Crystal & Space group & Functional & Remark & Result \\
\hline
tetragonal Mo$_{2}$H & I4$_{1}$/amd & DFT (r2SCAN) & - & cell volume (24 atoms) 269.0 Å³ \\
orthorhombic barium silicide & Pnma & DFT (r2SCAN) & - & unit cell volume 707.5 Å³; number of atoms in the cell 24 \\
Ca4Sb2S & I-42d & SevenNet-0 (machine-learned potential) & - & volume of the conventional unit cell 808.3 Å³; number of formula units Z 4 \\
monoclinic Ca$_{2}$Sc$_{3}$S$_{6}$ & C2/m & hybrid DFT (HSE06) & - & volume of the unit cell 470.0 Å³; number of formula units Z 2 \\
cubic Ce$_{4}$Sb$_{3}$ & I$\bar{4}$3d & r²SCAN+rVV10 & - & cell volume V 878.9 Å³; number of atoms in the cell 28 \\
triclinic MgAs$_{4}$O$_{8}$ & P$\bar{1}$ & r²SCAN+D3(BJ) & - & unit cell volume (Z = 1) 176.2 Å³ \\
tetragonal titanium diphosphide & I4/mcm & DFT (r2SCAN) & - & cell volume 181.1 Å³; number of atoms in the cell 12 \\
Ti5Nb2 & C2/c & DFT (PBEsol) & - & volume of the conventional unit cell (Z = 4) 475.2 Å³ \\
BGa2N4Y & P3m1, #156 & rev-vdW-DF2 & - & unit cell volume (8 atoms) 87.13 Å³; volume per atom 10.89 Å³ \\
tetragonal strontium iron niobate & P4/mmm & DFT (r2SCAN) & not the ground state & unit cell volume 126.5 Å³; number of atoms in the cell 10 \\
cubic CaMgSe$_{2}$ & Fd$\bar{3}$m & r²SCAN+rVV10 & - & volume of the unit cell 1469 Å³; number of atoms in the cell 64 \\
cubic sodium tungsten bronze (NaWO$_{3}$) & - & DFT (r2SCAN) & - & cell volume V (Z = 1) 58.38 Å³; volume per atom 11.68 Å³ \\
orthorhombic MgIn$_{2}$SnO$_{6}$ & Ibca & hybrid DFT (HSE06) & - & conventional cell volume 982.4 Å³; number of atoms in the cell 80 \\
cubic Sr$_{2}$TiSnO$_{6}$ & Fm$\bar{3}$m & DFT (r2SCAN) & - & volume of the unit cell (40 atoms) 505.9 Å³; volume per atom 12.65 Å³ \\
monoclinic TaPtGe & P2$_{1}$/m & DFT (PBEsol) & - & conventional cell volume 95.49 Å³; number of atoms in the cell 6 \\
Si7C & R3 & PET-OMat-S (machine-learned potential) & - & unit cell volume (hexagonal axes) 382.6 Å³; number of atoms in the cell 24 \\